First-principles data

Calculations on holes in Sr2ScO3F (space group P4/nmm) with r2SCAN + SOC yield a max. power factor/τ (T = 300 K) of 9.0 ×10¹⁰ W/(m K² s), a max. power factor/τ (T = 600 K) of 22 ×10¹⁰ W/(m K² s) and a max. power factor/τ (T = 900 K) of 43 ×10¹⁰ W/(m K² s).
With HSE06 + SOC, we obtain for electron carriers in tetragonal AgCuAl₂Te₄ (space group I4̄2m, tetragonal) a maximum power factor per unit relaxation time (PF/τ) for Seebeck magnitudes ≥ 100 μV/K at 300 K of 5.0 ×10¹⁰ W/(m K² s), a maximum power factor per unit relaxation time (PF/τ) for Seebeck magnitudes ≥ 100 μV/K at 600 K of 18 ×10¹⁰ W/(m K² s) and a maximum power factor per unit relaxation time (PF/τ) for Seebeck magnitudes ≥ 100 μV/K at 900 K of 48 ×10¹⁰ W/(m K² s).
With HSE06 + SOC, we obtain for electron carriers in monoclinic AuSn₂As₃ (space group Cc, monoclinic) a max. power factor/τ (T = 300 K) of 9.5 ×10¹⁰ W/(m K² s), a max. power factor/τ (T = 600 K) of 27 ×10¹⁰ W/(m K² s) and a max. power factor/τ (T = 900 K) of 52 ×10¹⁰ W/(m K² s).
Calculations on electron carriers in α-ZrI₂ (space group P2₁/m, monoclinic) with HSE06 + SOC yield a max. power factor/τ (T = 300 K) of 23 ×10¹⁰ W/(m K² s), a max. power factor/τ (T = 600 K) of 43 ×10¹⁰ W/(m K² s) and a max. power factor/τ (T = 900 K) of 51 ×10¹⁰ W/(m K² s).
With r2SCAN + SOC, we obtain for electron carriers in rhombohedral MgHfF₆ (space group R3̄, rhombohedral) (remark: The electrons are so heavy that they may hop rather than move in bands, which the calculation assumes) a max. power factor/τ (T = 300 K) of 4.9 ×10¹⁰ W/(m K² s), a max. power factor/τ (T = 600 K) of 3.9 ×10¹⁰ W/(m K² s) and a max. power factor/τ (T = 900 K) of 4.0 ×10¹⁰ W/(m K² s).
Calculations on holes in monoclinic BiRuSe (space group P2₁/c, monoclinic) with HSE06 + SOC yield a max. power factor/τ (T = 300 K) of 13 ×10¹⁰ W/(m K² s), a max. power factor/τ (T = 600 K) of 34 ×10¹⁰ W/(m K² s) and a max. power factor/τ (T = 900 K) of 46 ×10¹⁰ W/(m K² s).
Calculations on electrons in tetragonal TlSe (space group I4/mcm) with HSE06 + SOC yield a max. power factor/τ (T = 300 K) of 11 ×10¹⁰ W/(m K² s), a max. power factor/τ (T = 600 K) of 34 ×10¹⁰ W/(m K² s) and a max. power factor/τ (T = 900 K) of 56 ×10¹⁰ W/(m K² s).
With HSE06 + SOC, we obtain for holes in monoclinic Cu₂HgSiTe₃Se (space group Cm, monoclinic) a maximum power factor per unit relaxation time (PF/τ) for Seebeck magnitudes ≥ 100 μV/K at 300 K of 3.3 ×10¹⁰ W/(m K² s) and a maximum power factor per unit relaxation time (PF/τ) for Seebeck magnitudes ≥ 100 μV/K at 600 K of 19 ×10¹⁰ W/(m K² s).
Calculations on electrons in CaB2S3O13 (space group P21/m) with r2SCAN + SOC yield a max. power factor/τ (T = 300 K) of 3.2 ×10¹⁰ W/(m K² s) and a max. power factor/τ (T = 600 K) of 7.0 ×10¹⁰ W/(m K² s).
With r2SCAN + SOC, we obtain for holes in trigonal CaAs₂O₆ (space group P3̄1m, trigonal) (remark: The holes are so heavy that they may hop rather than move in bands, which the calculation assumes) a max. power factor/τ (T = 300 K) of 23 ×10¹⁰ W/(m K² s), a max. power factor/τ (T = 600 K) of 29 ×10¹⁰ W/(m K² s) and a max. power factor/τ (T = 900 K) of 29 ×10¹⁰ W/(m K² s).
Calculations on holes in tetragonal AgCd₂InS₄ (space group I4̄2m, tetragonal) with r2SCAN + SOC (remark: The undoped crystal's own electrons and holes change the coefficient by 10 μV/K or more up to 10¹⁸ per cm³ at 900 K, and the second set's often at heavier doping and lower temperature too. Those values hang on the gap, and on giving electrons and holes the same relaxation time. r2SCAN usually makes a gap too narrow. HSE06 gives these bands a gap of 1.77 eV) yield a max. power factor/τ (T = 300 K) of 14 ×10¹⁰ W/(m K² s), a max. power factor/τ (T = 600 K) of 37 ×10¹⁰ W/(m K² s) and a max. power factor/τ (T = 900 K) of 53 ×10¹⁰ W/(m K² s).
With HSE06 + SOC, we obtain for holes in tetragonal Pb₃O₄ a max. power factor/τ (T = 300 K) of 14 ×10¹⁰ W/(m K² s), a max. power factor/τ (T = 600 K) of 26 ×10¹⁰ W/(m K² s) and a max. power factor/τ (T = 900 K) of 31 ×10¹⁰ W/(m K² s).